Compound  Space group  Method  Result
CrLi4O6Ta  C2, monoclinic  r2SCAN+U shifted to the HSE06 gap  refractive index extrapolated to infinite wavelength 1.95; electronic part of the relative permittivity (εel) 3.81; refractive index at 589 nm 1.99; Δn (long-wavelength limit) 0.089; double refraction for 589 nm light 0.098; Abbe number (νd) 38
AsS2  P21  r2SCAN+rVV10 shifted to the HSE06 gap  refractive index extrapolated to infinite wavelength 2.79; electronic part of the relative permittivity (εel) 7.78; refractive index at 589 nm 3.12; Δn (long-wavelength limit) 0.142; double refraction for 589 nm light 0.117; photon energy hν at the 1 per micron onset of direct absorption 2.13 eV